Simulation summary

Q: What does r²SCAN give for La2Pd4Sn3Sb (P-4m2)?
A: The states at Fermi level with spin-orbit coupling is 0.58 per eV per atom.

Q: What does r²SCAN give for the Mg-Ni-Ga compound Mg₃Ni₂Ga (Fd3̄m)?
A: The mean on site force constant (Mg) is 79 N/m, the mean on site force constant (Ni) is 103 N/m and the mean on site force constant (Ga) is 132 N/m.

Task: estimate the r2SCAN+rVV10 result for the strontium phosphide Sr₃P (Pnma).
Answer: field gradient Vzz (P) -2.59 ×10²¹ V/m² and field gradient's asymmetry (P) 0.08

Q: What does r2SCAN+rVV10 with HSE06 band edges give for the point defect Al_Zn in ordered Mg₀.₅Zn₀.₅Te (P4̄m2) (under the most favorable growth conditions for the defect) (remark: further charges may be stable)?
A: The formation energy with Fermi level in mid gap is 0.07 eV.

Task: estimate the r²SCAN result for the scandium ruthenium aluminum silicide Sc₃RuAl₃Si₂ (P6̄2m).
Answer: formation energy -0.81 eV per atom

Task: estimate the r²SCAN result for the lanthanum copper aluminum silicide LaCu₂Al₄Si (P4/nmm).
Answer: wavelength (dip in reflectance) 600 nm and reflectance (dip in reflectance) 50 %

Task: estimate the r2SCAN+rVV10 result for the thallium calcium oxide Tl₂CaO₂ (R3̄m).
Answer: field gradient Vzz (O) -0.34 ×10²¹ V/m², field gradient's asymmetry (O) 0.00, quadrupole coupling size (O) 0.211 MHz and highest NQR line (O) 0.063 MHz

Q: What does r²SCAN give for AlB2-type gadolinium diboride(0001) (terminated by half a plane of Gd, with 2 B beneath)?
A: The moment within spheres of topmost atoms (Gd) is 7.11 μB.

Q: What does LDA give for oxammite (C₂H₁₀N₂O₅) (remark: doubtful: it includes the strain energy of another functional's geometry)?
A: The formation energy is -1.08 eV per atom.

Q: What does r²SCAN give for the Rh-Zn-Pt compound Rh₆ZnPt (Cmmm)?
A: The density is 13.14 g/cm³, the mean distance to the nearest neighbour is 2.681 Å, the lattice constant a is 5.392 Å, the lattice constant b is 7.638 Å, the lattice constant c is 5.385 Å and the mean distance from the Zn site to its 12 nearest neighbours is 2.692 Å.

Task: estimate the r²SCAN result for the Sr-La-Y-Co compound SrLa₂YCo (P4/mmm).
Answer: wavelength (dip in reflectance) 630 nm and reflectance (dip in reflectance) 49 %

Task: estimate the r2SCAN+rVV10 result for the francium cerium telluride FrCeTe₂ (R3̄m).
Answer: mean Bader charge (Fr) 0.76 e, mean Bader charge (Ce) 1.73 e and mean Bader charge (Te) -1.24 e

Task: estimate the GGA-PBEsol result for InRbGeBr₆ (P312) (remark: without LO-TO splitting).
Answer: highest zone-center phonon 195 cm⁻¹

Task: estimate the HSE06 result for the neutral point defect Nᵢ in indium gallium aluminum nitride In₂Ga₂AlN₅ (Cm) (30 atoms per supercell) (remark: doubtful).
Answer: calculated widest gap near the Fermi level 0.705 eV

Q: What does optB88-vdW give for 1T-vanadium diselenide (at a pressure of 0.5 GPa)?
A: The density of states within about 0.2 eV of the Fermi level is 0.646 states/eV per atom, the mean Fermi velocity is 1.690 10⁵ m/s, the spin polarisation near the Fermi level is 61.44 %, the shear modulus (Hill average) is 23.49 GPa, the Young's modulus (Hill average) is 58.89 GPa and the elastic constant C11 is 97.41 GPa.

Q: What does r²SCAN give for the Sr-Ti-Ni compound SrTiNi₂ (P4/mmm)?
A: The wavelength (dip in reflectance) is 460 nm and the reflectance (dip in reflectance) is 40 %.